Calculated properties

- Fe7Co6Ni in P2/m: revPBE (remark: another spin order may be lower) total spin moment 31.16 μB per formula unit
- TaVMoCu in F-43m: vdW-DF2 total spin moment 0.50 μB per formula unit
- Rb2Rh3S4 in Fmmm: r²SCAN total spin moment 0.00 μB per formula unit
- wurtz-stannite Cu2ZnSiS4: r²SCAN total spin moment 0.00 μB per formula unit
- Bi10Te3 in R-3m: r2SCAN+D4 total spin moment 0.00 μB per formula unit
- Cu11Hg4Si5Te20 in I-42m: r²SCAN total spin moment 0.00 μB per formula unit
- Zr3TaSi2 in Fmm2: r²SCAN total spin moment 0.00 μB per formula unit
- Cu2CoCrO4 in C2/m: PBEsol+SOC total spin moment 0.00 μB per formula unit
- CsCdScTe3 in Cmcm: r²SCAN total spin moment 0.00 μB per formula unit
- KS2VO7 in P1: r²SCAN (remark: another spin order may be lower) total spin moment 2.00 μB per formula unit
- Li4Ti3V2O12 in P-3: r²SCAN (remark: another spin order may be lower) total spin moment 2.00 μB per formula unit
- Mo3WCr2Pd2N2 in Fmmm: OFR2 (remark: another spin order may be lower) total spin moment 2.43 μB per formula unit
- Au3BS3 in P-1: r2SCAN+rVV10 total spin moment 0.00 μB per formula unit
- Ca2Fe2O5 in Pnma: r²SCAN (remark: in its own antiferromagnetic order) total spin moment 0.00 μB per formula unit
- V3O4 in I41/amd: r2SCAN+U total spin moment 0.00 μB per formula unit
- Rb2Te3 in Cmc21: r2SCAN+rVV10 total spin moment 0.00 μB per formula unit
- ZrSi2-type HfSi2: r2SCAN+rVV10 total spin moment 0.00 μB per formula unit
- KSb2Se4 in P-1: r2SCAN+rVV10 total spin moment 0.00 μB per formula unit
- Y2CS in P63/mmc: HSE06 total spin moment 0.00 μB per formula unit
- BaFe2TiO6 in R3: r2SCAN+rVV10 total spin moment 0.00 μB per formula unit
- CrN in Pmmn: r²SCAN total spin moment 0.00 μB per formula unit
- La18Ni12O41 in Cm: r²SCAN total spin moment 0.00 μB per formula unit
- Mn2SnS4 in Cmmm: r²SCAN total spin moment 0.00 μB per formula unit
- YThCo10 in P6/mmm: r²SCAN total spin moment 14.97 μB per formula unit